Calculated properties

face-centered cubic Al (110) on top of orthorhombic Sr3Sn2O7 (100), fit 2
functional: r2SCAN+rVV10
minimum interfacial distance: 1.77 angstrom
interface dipole potential step ΔV: 3.14 eV

InMo3Re3Se8 [R3]
functional: HSE06, on the structure from r2SCAN+rVV10, of the electrons alone, at long wavelengths
birefringence Δn calculated with HSE06: 0.162
HSE06 refractive index: 3.690

LiIrTe2 [P-3m1], +4.5% shear strain between [11-20] and [1-100]
functional: BEEF-vdW
energy difference ΔE with respect to the unstrained lattice: 6.707 meV atom⁻¹
τ: 2.138 GPa

C16H8MnN10O4 [P21/c]
functional: r2SCAN+rVV10
saturation magnetisation μ_0M_s: 0.12 T

Cr5B2P [I4/mcm], (001) surface, ending in half a plane of P over 2 Cr
functional: r²SCAN
E_vac − E_F: 4.6 eV

RbBaNbSe4 [P21/m]
functional: r2SCAN+rVV10
splitting of the top two valence bands: 0.03 eV

Sn2Zn2Se3Te [C2]
functional: HSE
remark: doubtful: it relaxed to a cell whose proportions differ from the given one's by over 8%
average volume per atom: 28 Å³ per atom

huntite-type holmium aluminium borate
functional: r²SCAN
remark: signs depend on the cell's orientation
electronic term of the EO tensor element r11: -0.71 pm/V
electronic term of the EO tensor element r41: 0.00 pm/V